{"formula": "intermetallic HfZrZn2", "sg": "Cmm2", "xc": "SevenNet-0 (machine-learned potential)", "unit cell volume [Å³]": 150.1, "number of atoms in the cell": 8}
{"formula": "BiOsSe", "sg": "P21/c", "xc": "DFT-r2SCAN", "unit cell volume [Å³]": 256.7, "number of formula units Z": 4}
{"formula": "Ba2Cr2N5 (barium chromium nitride)", "sg": "I2_13", "xc": "DFT-r2SCAN", "unit cell volume (Z = 4) [Å³]": 597.2}
{"formula": "TlTcO4 (thallium technetium oxide)", "sg": "Pnma", "xc": "r2SCAN+rVV10", "unit cell volume [Å³]": 409.7, "number of atoms in the cell": 24, "volume per atom [Å³]": 17.07}
{"formula": "V2Rh2ZnIn", "sg": "P4mm", "xc": "optB88-vdW", "unit cell volume [Å³]": 93.60, "number of atoms in the cell": 6, "volume per atom [Å³]": 15.60}
{"formula": "bcc Co", "xc": "RPBE", "unit cell volume (2 atoms) [Å³]": 22.97, "volume per atom [Å³]": 11.49}
{"formula": "Tl2Pb2Se3 (thallium lead selenide)", "sg": "C2/m", "xc": "r2SCAN+rVV10", "unit cell volume [Å³]": 424.9, "number of formula units Z": 2}
{"formula": "CsZnI3 (cesium zinc iodide)", "sg": "C2/m", "xc": "PET-OMAD-S (machine-learned potential)", "unit cell volume [Å³]": 848.7, "number of atoms in the cell": 20}
{"formula": "cotunnite-type SrH2", "sg": "Pnma", "xc": "DFT-HSE06", "unit cell volume [Å³]": 177.8, "number of atoms in the cell": 12}
{"formula": "W3Se4 (tungsten selenide)", "sg": "R-3", "xc": "r2SCAN+D4", "unit cell volume (hexagonal axes, Z = 6) [Å³]": 900.5, "volume per atom [Å³]": 21.44}
{"formula": "intermetallic V5Ru6Ir", "sg": "Immm", "xc": "DFT-r2SCAN", "unit cell volume [Å³]": 324.2, "number of formula units Z": 2}
{"formula": "Pb4Cd4S7Se", "sg": "Cm", "xc": "DFT-PBEsol", "unit cell volume (32 atoms) [Å³]": 905.3, "volume per atom [Å³]": 28.29}